With DFT (r2SCAN), we obtain for TiNbGa2 (Amm2) an average volume per atom of 16.3 Å^3/atom.
With DFT (r2SCAN), we obtain for monoclinic Li4ZnReO6 (C2, monoclinic) a zz component of the Zn electric-field-gradient tensor in its principal axis system of 1.45 ×10²¹ V/m², a (Vxx − Vyy)/Vzz at the Zn site of 0.87, an absolute value of eQV_zz/h at the zinc nucleus of 4.29 MHz, a highest nuclear quadrupole resonance frequency of zinc of 1.16 MHz, a zz component of the Re electric-field-gradient tensor in its principal axis system of 5.24 ×10²¹ V/m² and a (Vxx − Vyy)/Vzz at the Re site of 0.04.
Calculations on InAlPAs (Pmm2) (at 1.5 GPa) with DFT-PBEsol (remark: without LO-TO splitting) yield a top zone-centre optical mode of 413 cm-1.
With r²SCAN+U, we obtain for orthorhombic Sr3TiMoO7 (Imm2, orthorhombic) an average Bader volume per Sr atom of 16.4 Å3, an average Bader volume per Ti atom of 6.7 Å3, an average Bader volume per Mo atom of 9.9 Å3 and an average Bader volume per O atom of 13.5 Å3.
With DFT (r2SCAN), we obtain for CaRu(PO4)2 (C2/m) a G of 52.6 GPa, a Young modulus of 131 GPa, a Poisson ratio of 0.24, a calculated density of 3.77 g/cc, an incompressibility K of 73.4 GPa and an elastic anisotropy (universal index) of 1.1.
Calculations on monoclinic Cd2RuF8 (C2/m, monoclinic) with hybrid DFT (HSE06) yield a calculated Eg^dir of 2.59 eV.
With DFT (r2SCAN), we obtain for monoclinic HfNbBi (C2/m, monoclinic) a mean Bader charge on hafnium atoms of 0.90 e, a mean Bader charge on niobium atoms of -0.02 e and a mean Bader charge on bismuth atoms of -0.88 e.
With r²SCAN+rVV10, we obtain for PtGeSe4 (C2/m) (at 600 K) a cubic-to-harmonic force ratio in percent at classical thermal displacements of 21, a percent 4-phonon contribution to τ⁻¹ of heat-carrying phonons of 9 and a tunnelling contribution as a percentage of thermal conductivity of 2.
With hybrid DFT (HSE06), we obtain for a rhenium atom occupying a silicon site (ReSi) in non-crystalline Si0.4N0.4O0.2 (averaged over sites) (remark: this method failed its lab check in oxides; a learned potential made the glass) an effective Hubbard correlation energy U of the defect in the 0 charge state of 1.25 eV.
Calculations on triclinic Tl2HgUCl6 (P1, triclinic) with r²SCAN+U yield a m*_DOS (electrons) of 16 m_e, a conduction-band effective DOS at 300 K of 1.6e+21 cm^-3, an energy offset of the next same-spin conduction band of 0.46 eV, a spin splitting between the conduction band edges of 1.00 eV, an effective mass of holes of 16 m_e and a m*_DOS,h of 9.5 m_e.
Calculations on the (0001) surface of hexagonal Zr3B4N (P-6m2, hexagonal) with DFT (r2SCAN) yield a γ_surf of 2.96 J/m².
Calculations on orthorhombic LuCrB4 (Pbam, orthorhombic) with DFT (r2SCAN) yield an ωp of 0.72 eV, an rms Fermi velocity ⟨v_F²⟩^(1/2) of 2.40 ×10⁵ m/s, a ρλ of 235 ×10⁻¹⁶ Ω m², a minimum plasma frequency of 0.62 eV, a largest principal plasma frequency of 0.80 eV and a resistivity–mean free path product along the best axis of 190 ×10⁻¹⁶ Ω m².
With DFT (r2SCAN), we obtain for tetragonal BaCo2GeP (I4mm, tetragonal) an electronic density of states at the Fermi level N(EF) of 0.41 per eV per atom.
Calculations on triclinic C6H9ClN2O6P2 (P-1, triclinic) with hybrid DFT (HSE06) yield a calculated Eg^dir of 3.38 eV and a calculated energy gap including spin-orbit interaction of 3.36 eV.
With hybrid DFT (HSE06), we obtain for Sr2Zr7O16 (R-3) a calculated Eg^dir of 5.89 eV, a calculated density of 5.62 g/cc and a signed distance to the hull of all other phases (positive above) of -8 meV atom⁻¹.
Calculations on tetragonal Sr2Cu4ZnGe3 (P-4m2, tetragonal) with DFT (r2SCAN) yield a compression modulus of 78 GPa.
With DFT (LDA), we obtain for hexagonal Cr2FeN (P63/mmc, hexagonal) (remark: without LO-TO splitting) a top zone-centre optical mode of 681 cm-1.
With hybrid DFT (HSE06), we obtain for a hydrogen vacancy defect (VH) in triclinic C15H15NSe2 (P-1, triclinic) a (0/+) defect level above the top of the valence band of 0.51 eV, a (0/+) defect level below the bottom of the conduction band of 3.29 eV, a (-/0) defect level above the top of the valence band of 3.03 eV and a (-/0) defect level below the bottom of the conduction band of 0.77 eV.
With DFT (r2SCAN), we obtain for Be3N2 (Ia-3d) a G of 97 GPa and a Young modulus of 254 GPa.
With r²SCAN+rVV10, we obtain for non-crystalline C-H (40 at.% H, balance C, ρ = 2.391 g/cm³) (remark: a learned potential made the glass; the glass is under strong stress; this method failed its lab check; its conductivities tend to be low) an Allen–Feldman (AF) thermal conductivity at T = 300 K of 1.48 W/m·K and a thermal diffusivity a (T = 300 K) of 0.748 mm²/s.
With DD-RSH-CAM, we obtain for interstitial Al in Al2Mo3O12 (Pbcn) a (2+/3+) defect level above the top of the valence band of 3.26 eV and a (2+/3+) defect level below the bottom of the conduction band of 4.22 eV.
Calculations on orthorhombic Fr2Mn3S4 (Ibam, orthorhombic) with r²SCAN+rVV10 yield an enthalpy of formation of -1.31 eV atom⁻¹.
Calculations on tetragonal Al5As4Sb (I-4, tetragonal) ([001] axis strained uniaxially by +1.6%) with BLYP yield a calculated minimum direct energy gap of 1.963 eV.
With HSE06+D3, we obtain for tetragonal In2BiP (I-42d, tetragonal) a magnetization M of 0.00 μ_B/atom.